* FeNi6Au in P4/mmm: r²SCAN (remark: metallic, and in good metals electrons carry most of the heat) B/G ratio 2.31, longitudinal wave speed cL 5.44 km s⁻¹, transverse speed of sound 2.85 km s⁻¹, mean sound speed 3.19 km s⁻¹, Debye temperature θD 420 K, amorphous limit of the lattice thermal conductivity 1.2 W/(m K)
* glassy HfWBaOx (Hf:W:Ba = 50:27:23): r²SCAN+rVV10 (remark: a learned potential made the glass) clamped-ion relative permittivity 3.72, εs 15.4
* orthorhombic InAl3Sb4 in Pmm2: r²SCAN static relative permittivity 12.6
* orthorhombic CdTiO3 in Pmc21: r²SCAN valence-band Fröhlich constant 3.91, hole-polaron binding energy Eb 313 meV, polaron-renormalized hole effective mass 8.6 mₑ, average LO phonon energy 76 meV